First-principles data

Compound	Space group	Theory	Result
stillwellite-type BaBAsO5	-	r²SCAN	unit cell volume 330.5 Å³; number of formula units Z 3
V2AlC MAX phase	P63/mmc	PBE	unit cell volume 96.32 Å³; number of formula units Z 2; volume per atom 12.04 Å³
AlB2-type CaSi2	#191	PBEsol	unit cell volume (Z = 1) 59.28 Å³
HfMnCo2B	#127	r²SCAN	unit cell volume 229.2 Å³; number of atoms in the cell 20
TaNb3CN3	#99	HSE06	unit cell volume 85.31 Å³; number of formula units Z 1
LaYTl2S4	#10	PBEsol	unit cell volume (Z = 1) 212.4 Å³
wolframite-type InVO4	-	PET-OMat-S (machine-learned potential)	unit cell volume (Z = 2) 138.0 Å³
RbKBr	P-3m1	r²SCAN+rVV10	unit cell volume 631.4 Å³; number of atoms in the cell 12
KScSn2O6	Amm2	SevenNet-l3i5 (machine-learned potential)	unit cell volume 274.8 Å³; number of formula units Z 2; volume per atom 13.74 Å³
Mg3Hg2STe4	#160	WC	unit cell volume (hexagonal axes) 963.0 Å³; number of formula units Z 3
cubic perovskite SnHfO3	-	TPSS	unit cell volume (Z = 1) 69.82 Å³
KCdAs	P4/nmm	PBEsol+D3(BJ)	unit cell volume (Z = 2) 150.5 Å³
WAl4	#8	PBEsol	unit cell volume (30 atoms) 476.6 Å³
ScTaO2	R3m	OFR2	unit cell volume (hexagonal axes) 134.3 Å³; number of formula units Z 3
Hf3Ta3BC5	#8	PBEsol	unit cell volume 280.6 Å³; number of formula units Z 2; volume per atom 11.69 Å³
NaTi2Cl9	#176	r²SCAN+U+rVV10	unit cell volume (Z = 2) 595.2 Å³
ordered CsCl0.5I0.5	#166	RPBE	unit cell volume (hexagonal axes) 689.1 Å³; number of atoms in the cell 12
Li2Nb2Se3O	#156	MS-PBEl	unit cell volume (8 atoms) 127.8 Å³
T2-Ta5B2Si	#140	PBEsol	unit cell volume 440.1 Å³; number of formula units Z 4
CaZn2OS2	#156	r²SCAN	unit cell volume 108.8 Å³; number of formula units Z 1; volume per atom 18.14 Å³
VO4	#15	r²SCAN+D3(BJ)	unit cell volume 460.7 Å³; number of atoms in the cell 40; volume per atom 11.52 Å³
NaAg3ZrS4	P-43m	HSE06	unit cell volume 232.6 Å³; number of atoms in the cell 9
Ag2Co2Ge2O7	#40	PBE+U	unit cell volume 736.8 Å³; number of formula units Z 4
Pd	#63	PBEsol	unit cell volume 61.22 Å³; number of atoms in the cell 4; volume per atom 15.30 Å³